Within DFT-r2SCAN, Co2Pd7Te6 (space group C2, #5) is found to have a magnetic moment of 0.00 μB/formula unit.
Within WC, RuBr3 (space group C2/m) (remark: another spin order may be lower) is found to have a total magnetic moment of 1.0 μB/formula unit.
Within r2SCAN+rVV10, HgZnSe2 (space group I-42d, #122) is found to have a magnetic moment of 0.00 μB/formula unit.
AcMgPuO6 (space group P312) was studied in r2SCAN+U, where its total magnetic moment equals 1.00 μB/formula unit.
A-type cerium(III) oxide was studied in HSE06+D3 (remark: in its own antiferromagnetic order), where its total spin moment equals 0.00 μB per formula unit.
K5Ag2Se2Cl3 (space group I4/mmm, #139) was studied in rev-vdW-DF2, where its total spin moment per formula unit equals 0.00 μB.
Co2Cu (space group P2/m, #10) was studied in EV93 (remark: another spin order may be lower), where its total magnetic moment equals 3.36 μB/formula unit.
PbFeO3 (space group Pm-3m) was studied in HSE12, where its magnetic moment equals 4.02 μB/formula unit.
Within DFT-PBEsol, Mn3P (space group I-4) (remark: other calculations of this phase find no net moment) is found to have a net magnetic moment per formula unit of 0.83 μB.
Co2Sn (space group P6_3/mmc, #194) was studied in DFT-PBEsol (remark: another spin order may be lower), where its total magnetic moment equals 1.18 μB per formula unit.
Within DFT-r2SCAN, Ca6NbO8 (space group Fm-3m, #225) is found to have a total magnetic moment per formula unit of 0.00 μB.
Within r2SCAN+rVV10, double perovskite tricalcium tungstate is found to have a magnetic moment per formula unit of 0.00 μB.
MgGdGa (space group P-62m, #189) was studied in PBEsol+U (remark: other calculations of this phase find no net moment), where its net moment equals 7.07 μB per formula unit.
ZrSn2Se4 (space group Pbam, #55) was studied in r2SCANh, where its magnetic moment equals 0.00 μB per formula unit.
Within r2SCAN+rVV10, Cs2CoF5 (space group P4/mmm, #123) is found to have a total magnetic moment per formula unit of 0.00 μB.
Ca4NbO4 (space group I4/mmm, #139) was studied in DFT-r2SCAN, where its net magnetic moment equals 0.00 μB per formula unit.
Within DFT-HSE06, KZrF5 (space group P4/mmm, #123) is found to have a net magnetic moment per formula unit of 0.00 μB.
K3Mn2Cl7 (space group I4/mmm) was studied in r2SCAN+U, where its magnetic moment equals 0.00 μB per formula unit.
Within r2SCAN+SOC, rhombohedral lanthanum ferrite (remark: other calculations of this phase find no net moment) is found to have a magnetic moment per formula unit of 4.91 μB.
Pb2NiPuO8 (space group Cmmm) was studied in r2SCAN+U, where its total spin moment per formula unit equals 0.00 μB.
Sr2Pt4ZnSi3 (space group P-4m2) was studied in DFT-r2SCAN, where its magnetic moment equals 0.00 μB per formula unit.
Within r2SCAN+rVV10, HfPtGe (space group Pnma, #62) is found to have a total spin moment per formula unit of 0.00 μB.
Within r2SCAN+U, Ni3O4 (space group Cmmm, #65) is found to have a magnetic moment of 0.00 μB/formula unit.
Within r2SCAN+rVV10, SrCdClF3 (space group P4/nmm, #129) is found to have a total magnetic moment per formula unit of 0.00 μB.
HfVO4 (space group C2/m, #12) was studied in DFT-HSE06 (remark: the magnetic order is undecided), where its total magnetic moment equals 0.00 μB/formula unit.
Within DFT-PBEsol, FeRu (space group P6_3/mmc, #194) is found to have a net moment of 0.00 μB/formula unit.
Within DFT-r2SCAN, NiZnSnO4 (space group Imma, #74) is found to have a total spin moment of 0.00 μB/formula unit.
Within DFT-PBEsol, Fe3Ni7 (space group C2/m, #12) is found to have a magnetic moment of 12.50 μB per formula unit.
Within r2SCAN+D4, hafnium ditelluride (space group P-3c1, #165) is found to have a net magnetic moment of 0.00 μB/formula unit.
VAuAl (space group P63/mmc) was studied in r2SCAN+rVV10 (remark: not the ground state), where its total spin moment equals 2.63 μB per formula unit.
FeCo3 (space group Pm-3m, #221) was studied in PBEsol+SOC, where its magnetic moment equals 7.17 μB per formula unit.
Within DFT-r2SCAN, Ni2O3 (space group R-3c) is found to have a net magnetic moment of 2.0 μB per formula unit.